Calculated properties

Q: What does HSE06 give for the tetragonal BiCuOSe (101) surface (#129) (Bi termination above CuO, from the bulk band edges)?
A: The surface ionization potential is 4.21 eV.

Q: What does HSE06 give for the (01-11) surface of CaCu2F9 (P321) (ending in half a plane of F over F and F, from the bulk band edges) (remark: The work function lies outside the usual range, so it may be wrong; The electron affinity lies outside the usual range, so it may be wrong)?
A: The surface ionization potential is 9.71 eV.

Task: estimate the r2SCAN+rVV10 result for the rhombohedral GaSiTe (0001) surface (#166).
Answer: surface ionization potential 5.30 eV

Task: estimate the HSE06 result for the orthorhombic CaGa2S4 (001) surface (#70) (a half-occupied layer of Ca termination above S, Ga2S2, S and Ca, from the bulk band edges).
Answer: surface ionization potential 5.47 eV

Task: estimate the HSE06 result for the hexagonal Fe2BP3O12 (10-12) surface (#176) (O termination above a half-occupied layer of O, a half-occupied layer of O, a half-occupied layer of O, P, P, Fe and 2 O, from the bulk band edges).
Answer: surface ionization potential 10.75 eV

Q: What does BLYP give for the triclinic AuGaTe3 (010) surface (#2) (6.4 Å film)?
A: The surface ionization potential is 4.13 eV.

Task: estimate the r²SCAN result for the (01-15) surface of SmCuO2 (R-3m) (ending in half a plane of Cu over SmO2, from the bulk band edges) (remark: 4f levels left out).
Answer: surface ionization potential 4.46 eV

Task: estimate the r²SCAN result for the orthorhombic Y2WO6 (010) surface (#19) (Y termination above O, from the bulk band edges).
Answer: surface ionization potential 7.20 eV

Task: estimate the r²SCAN result for the (100) surface of BaCa2(CO3)2F2 (Cmcm) (ending in CaO over 2 O, from the bulk band edges).
Answer: surface ionization potential 5.53 eV

Q: What does r²SCAN give for the orthorhombic Ba4Ti3O10 (110) surface (#42) (a half-occupied layer of O termination above a half-occupied layer of O, BaO, Ti, a half-occupied layer of O and BaO, from the bulk band edges)?
A: The surface ionization potential is 5.63 eV.

Q: What does GAM give for the rhombohedral BeZn4S5 (11-20) surface (#160) (7.4 Å film)?
A: The surface ionization potential is 6.30 eV.

Q: What does PBEsol give for a sheet of C3NH5Br?
A: The ionization potential is 6.79 eV.

Q: What does r²SCAN give for the tetragonal RuIn3 (001) surface (#136) (In termination above In, from the bulk band edges)?
A: The surface ionization potential is 3.89 eV.

Task: estimate the HSE06 result for the tetragonal MgCdTe2 (110) surface (#122) (MgCdTe2 termination above MgCdTe2, from the bulk band edges).
Answer: surface ionization potential 6.09 eV

Task: estimate the r²SCAN result for the tetragonal InN (100) surface (#136).
Answer: surface ionization potential 5.24 eV

Task: estimate the r²SCAN result for the (001) surface of NaInCl3 (P21).
Answer: surface ionization potential 6.03 eV

Q: What does r2SCAN+rVV10 give for the (001) surface of Ba3(PSe4)(PO4) (P-1)?
A: The surface ionization potential is 5.20 eV.

Task: estimate the r²SCAN result for the monoclinic Ca3V2O8 (20-1) surface (#12).
Answer: surface ionization potential 5.51 eV

Task: estimate the r²SCAN result for the rhombohedral Y2(CN2)3 (10-11) surface (#167) (CN2 termination above N, from the bulk band edges).
Answer: surface ionization potential 6.94 eV

Q: What does r2SCAN+rVV10 give for the orthorhombic InAlCl4 (100) surface (#62) (Cl termination above AlCl2 and In, from the bulk band edges)?
A: The surface ionization potential is 7.28 eV.

Q: What does HSE06 give for the orthorhombic AgB3O5 (100) surface (#33) (O termination above O and B, from the bulk band edges)?
A: The surface ionization potential is 9.02 eV.

Q: What does HSE06 give for the monoclinic BaPt4As6 (001) surface (#15) (a half-occupied layer of BaPt2 termination above As, from the bulk band edges)?
A: The surface ionization potential is 3.95 eV.

Task: estimate the r2SCAN+rVV10 result for the orthorhombic ZnAlON (010) surface (#29).
Answer: surface ionization potential 5.81 eV

Task: estimate the r2SCAN+rVV10 result for the tetragonal Rb2CdCl4 (110) surface (#139) (a half-occupied layer of Cl termination above Rb2CdCl2, from the bulk band edges).
Answer: surface ionization potential 7.50 eV

Q: What does HSE06 give for the (001) surface of CuScOSe (P4/nmm) (ending in half a plane of Cu over Se, from the bulk band edges)?
A: The surface ionization potential is 5.56 eV.

Task: estimate the HSE06 result for the (01-15) surface of SnGe7Te8 (R3m) (ending in 4 Te over 3 Ge, from the bulk band edges).
Answer: surface ionization potential 4.49 eV

Task: estimate the r²SCAN result for the (111) surface of Ag2O3 (Fdd2) (ending in O over AgO, from the bulk band edges).
Answer: surface ionization potential 7.16 eV

Q: What does r²SCAN give for the orthorhombic BaSn2O3 (100) surface (#74) (9.2 Å film)?
A: The surface ionization potential is 4.38 eV.

Task: estimate the r2SCAN+rVV10 result for the monoclinic BaSrTiSe4 (10-1) surface (#11) (Sr termination above Se, from the bulk band edges).
Answer: surface ionization potential 4.70 eV

Q: What does r²SCAN give for the (100) surface of Ag5Ta3F20 (Cmm2)?
A: The surface ionization potential is 6.99 eV.

Task: estimate the HSE06 result for the orthorhombic Mg14CdZnO16 (010) surface (#47) (Mg4O4 termination above Mg3ZnO4, from the bulk band edges).
Answer: surface ionization potential 4.70 eV

Q: What does r²SCAN give for the rhombohedral KHoS2 (11-20) surface (#166) (4.0 Å film) (remark: not the ground state)?
A: The surface ionization potential is 5.44 eV.